First-principles data

DFT-r2SCAN gives Al4Ga2RhLa in No. 123 a mean Bader basin volume (La) of 22.7 Å³, a mean Bader basin volume (Rh) of 35.8 Å³, a mean Bader basin volume (Ga) of 26.4 Å³ and a mean Bader basin volume (Al) of 9.5 Å³.
DFT-r2SCAN predicts that PbAgTb in No. 186 has a mean Bader basin volume (Tb) of 19.3 Å³, a mean Bader basin volume (Ag) of 23.8 Å³ and a mean Bader basin volume (Pb) of 31.3 Å³.
DFT-r2SCAN predicts that MoRh2Ir in Ama2 has a mean Bader basin volume (Mo) of 12.2 Å³, a mean Bader basin volume (Rh) of 14.2 Å³ and a mean Bader basin volume (Ir) of 16.0 Å³.
DFT-r2SCAN gives Ir7Lu4Ge6 in No. 229 a mean Bader basin volume (Lu) of 12.9 Å³, a mean Bader basin volume (Ir) of 19.8 Å³ and a mean Bader basin volume (Ge) of 15.5 Å³.
DFT-r2SCAN predicts that La2Zr2O5Se2 in I4/mmm has a mean Bader basin volume (La) of 18.8 Å³, a mean Bader basin volume (Zr) of 11.2 Å³, a mean Bader basin volume (O) of 16.7 Å³ and a mean Bader basin volume (Se) of 29.1 Å³.
DFT-r2SCAN gives NpRbO4 in No. 14 a mean Bader basin volume (Rb) of 26.4 Å³, a mean Bader basin volume (Np) of 13.8 Å³ and a mean Bader basin volume (O) of 16.1 Å³.
DFT-r2SCAN gives RhTbSb in No. 62 a mean Bader basin volume (Tb) of 17.2 Å³, a mean Bader basin volume (Rh) of 22.3 Å³ and a mean Bader basin volume (Sb) of 24.3 Å³.
DFT-r2SCAN predicts that Au3AgPd4 in No. 10 has a mean Bader basin volume (Pd) of 15.4 Å³, a mean Bader basin volume (Ag) of 15.2 Å³ and a mean Bader basin volume (Au) of 17.4 Å³.
r²SCAN+U gives VTiO3 in No. 1 a mean Bader basin volume (Ti) of 7.1 Å³, a mean Bader basin volume (V) of 9.1 Å³ and a mean Bader basin volume (O) of 12.0 Å³.
DFT-r2SCAN predicts that Sr3Sn2Ge2 in Immm has a mean Bader basin volume (Sr) of 21.9 Å³, a mean Bader basin volume (Sn) of 43.4 Å³ and a mean Bader basin volume (Ge) of 31.5 Å³.
DFT-r2SCAN predicts that Ga2Pt3Pd2 in No. 12 has a mean Bader basin volume (Pd) of 16.0 Å³, a mean Bader basin volume (Pt) of 17.8 Å³ and a mean Bader basin volume (Ga) of 10.6 Å³.
r²SCAN+rVV10 predicts that Ho21Cs6S34Cl in No. 12 has a mean Bader basin volume (Cs) of 39.2 Å³, a mean Bader basin volume (Ho) of 15.1 Å³, a mean Bader basin volume (S) of 31.6 Å³ and a mean Bader basin volume (Cl) of 37.0 Å³.
DFT-r2SCAN gives GaCuSc4O in No. 63 a mean Bader basin volume (Sc) of 12.3 Å³, a mean Bader basin volume (Cu) of 30.2 Å³, a mean Bader basin volume (Ga) of 32.7 Å³ and a mean Bader basin volume (O) of 11.9 Å³.
r²SCAN+rVV10 gives Na4GaBr5 in C2/m a mean Bader basin volume (Na) of 9.6 Å³, a mean Bader basin volume (Ga) of 23.2 Å³ and a mean Bader basin volume (Br) of 40.9 Å³.
DFT-r2SCAN gives ZnRu6V5 in No. 65 a mean Bader basin volume (V) of 9.2 Å³, a mean Bader basin volume (Ru) of 17.2 Å³ and a mean Bader basin volume (Zn) of 10.6 Å³.
r²SCAN+rVV10 gives AcHAt2 in No. 160 a mean Bader basin volume (Ac) of 25.2 Å³, a mean Bader basin volume (H) of 10.5 Å³ and a mean Bader basin volume (At) of 50.5 Å³.
DFT-r2SCAN gives ZrNb2Sb in Cmcm a mean Bader basin volume (Zr) of 16.9 Å³, a mean Bader basin volume (Nb) of 18.1 Å³ and a mean Bader basin volume (Sb) of 28.1 Å³.
DFT-r2SCAN gives ScCdSn in Cmmm a mean Bader basin volume (Sc) of 13.0 Å³, a mean Bader basin volume (Cd) of 22.8 Å³ and a mean Bader basin volume (Sn) of 30.5 Å³.
r²SCAN+rVV10 predicts that Sn2La6GeTe3 in No. 12 has a mean Bader basin volume (La) of 24.9 Å³, a mean Bader basin volume (Sn) of 44.3 Å³, a mean Bader basin volume (Ge) of 39.3 Å³ and a mean Bader basin volume (Te) of 44.4 Å³.
r²SCAN+U gives La3BiCu2O8 in P4mm a mean Bader basin volume (La) of 17.7 Å³, a mean Bader basin volume (Bi) of 17.4 Å³, a mean Bader basin volume (Cu) of 12.3 Å³ and a mean Bader basin volume (O) of 13.0 Å³.
r²SCAN+rVV10 predicts that Cs6Ag2Br3Cl in C2/m has a mean Bader basin volume (Cs) of 42.2 Å³, a mean Bader basin volume (Ag) of 54.5 Å³, a mean Bader basin volume (Br) of 48.9 Å³ and a mean Bader basin volume (Cl) of 42.4 Å³.
DFT-r2SCAN predicts that CoSc3 in No. 62 has a mean Bader basin volume (Sc) of 16.4 Å³ and a mean Bader basin volume (Co) of 32.1 Å³.
r²SCAN+U+rVV10 predicts that MnAg2KCl8 in No. 2 has a mean Bader basin volume (K) of 21.9 Å³, a mean Bader basin volume (Ag) of 19.2 Å³, a mean Bader basin volume (Mn) of 9.4 Å³ and a mean Bader basin volume (Cl) of 27.7 Å³.
r²SCAN+rVV10 predicts that C20H22F6S2Sb in P-1 has a mean Bader basin volume (C) of 9.0 Å³, a mean Bader basin volume (Sb) of 8.2 Å³, a mean Bader basin volume (H) of 6.4 Å³, a mean Bader basin volume (S) of 24.5 Å³ and a mean Bader basin volume (F) of 16.8 Å³.